Simulation summary

At the r²SCAN level, CaLaZnSi<sub>3</sub> (Fmmm) shows an elastic constant (C11) of 182 GPa, an elastic constant (C12) of 36.4 GPa, an elastic constant (C13) of 51.1 GPa, an elastic constant (C22) of 111 GPa, an elastic constant (C23) of 39.6 GPa and an elastic constant (C33) of 171 GPa.
At the r²SCAN level, Gd<sub>3</sub>CuSnS<sub>7</sub> (P6<sub>3</sub>) shows an elastic constant (C11) of 113 GPa, an elastic constant (C12) of 38.0 GPa, an elastic constant (C13) of 48.5 GPa, an elastic constant (C33) of 70.6 GPa and an elastic constant (C44) of 32.1 GPa.
At the r²SCAN level, SrCuGe (I4<sub>1</sub>md) shows an elastic constant (C11) of 99.9 GPa, an elastic constant (C12) of 33.9 GPa, an elastic constant (C13) of 37.0 GPa, an elastic constant (C33) of 125 GPa, an elastic constant (C44) of 35.1 GPa and an elastic constant (C66) of 33.8 GPa.
At the r²SCAN+U level, iron(III) oxyfluoride (P2<sub>1</sub>/c) shows an elastic constant (C46) of 19.7 GPa.
According to r²SCAN, Sr<sub>5</sub>In<sub>2</sub>N<sub>4</sub> (Cmce) has an elastic constant (C11) of 113 GPa, an elastic constant (C12) of 33.3 GPa, an elastic constant (C13) of 34.0 GPa, an elastic constant (C22) of 109 GPa, an elastic constant (C23) of 31.7 GPa and an elastic constant (C33) of 105 GPa.
At the r²SCAN+rVV10 level, ReH7C2O5 (P-1) shows an elastic constant (C24) of 2.7 GPa, an elastic constant (C25) of 1.7 GPa, an elastic constant (C26) of -2.7 GPa, an elastic constant (C34) of 1.5 GPa, an elastic constant (C35) of 2.2 GPa and an elastic constant (C36) of 1.7 GPa.
At the r²SCAN level, Na<sub>2</sub>LiP<sub>3</sub>O<sub>9</sub>·4H<sub>2</sub>O (P-1) shows an elastic constant (C11) of 74.6 GPa, an elastic constant (C12) of 19.8 GPa, an elastic constant (C13) of 19.8 GPa, an elastic constant (C22) of 50.7 GPa, an elastic constant (C23) of 17.6 GPa and an elastic constant (C33) of 51.4 GPa.
According to r²SCAN+rVV10, La<sub>4</sub>N<sub>2</sub>S<sub>3</sub> (C2/m) has an elastic constant (C11) of 114 GPa, an elastic constant (C12) of 59.7 GPa, an elastic constant (C13) of 38.1 GPa, an elastic constant (C22) of 137 GPa, an elastic constant (C23) of 38.9 GPa and an elastic constant (C33) of 106 GPa.
According to r²SCAN+rVV10, C<sub>5</sub>H<sub>7</sub>N<sub>9</sub> (Pc) has an elastic constant (C46) of 2.2 GPa.
At the r²SCAN level, Zr<sub>4</sub>N<sub>5</sub> (I4/m) shows an elastic constant (C16) of -14.7 GPa.
At the r²SCAN level, PdAuSe<sub>4</sub> (P2/m) shows an elastic constant (C46) of -8.7 GPa.
According to r²SCAN, Fe<sub>5</sub>Pt (Cmmm) has an elastic constant (C44) of 40.8 GPa, an elastic constant (C55) of 98.3 GPa and an elastic constant (C66) of 116 GPa.
At the r²SCAN level, ordered LaIn<sub>0.2</sub>Ga<sub>0.8</sub> (P4/mmm) shows an elastic constant (C11) of 75.4 GPa, an elastic constant (C12) of 43.1 GPa, an elastic constant (C13) of 47.1 GPa, an elastic constant (C33) of 72.4 GPa, an elastic constant (C44) of 41.5 GPa and an elastic constant (C66) of 43.0 GPa.
At the r²SCAN level, Nb<sub>2</sub>Mn<sub>3</sub>Sn (P6<sub>3</sub>/mmc) shows an elastic constant (C11) of 235 GPa, an elastic constant (C12) of 57.6 GPa, an elastic constant (C13) of 64.6 GPa, an elastic constant (C33) of 246 GPa and an elastic constant (C44) of 73.0 GPa.
At the r²SCAN level, NaSn2 (C2/m) shows an elastic constant (C44) of 13.2 GPa, an elastic constant (C55) of 19.3 GPa, an elastic constant (C66) of 11.4 GPa, an elastic constant (C15) of -0.6 GPa, an elastic constant (C25) of 0.3 GPa and an elastic constant (C35) of 0.4 GPa.
According to r²SCAN+rVV10, C<sub>4</sub>H<sub>17</sub>N<sub>2</sub>O<sub>12</sub>P<sub>3</sub>Zn<sub>2</sub> (Pc) has an elastic constant (C46) of 1.1 GPa.